Compound, Symmetry, Functional, Electron effective mass [m0]
Sc2CrTeO8, Cmmm, r²SCAN, 3.80
C7H8BBrO3, "P-1, triclinic", r²SCAN+rVV10, 5.40
ScAsO4, I41/a, r²SCAN, 0.96
BaSi2-type BaGe2, -, "HSE06 with spin-orbit coupling where it matters, over all directions", 0.43
C4H11AuBIN2, "P-1, triclinic", r²SCAN+rVV10, 1.20
LiTlZrBr6, "P-31c, trigonal", r²SCAN+rVV10, 1.50
CoMnO3, C2/m, r²SCAN+U, 2.00
Pb2Zr3O8, "C2/m, monoclinic", GGA-PBEsol, 1.27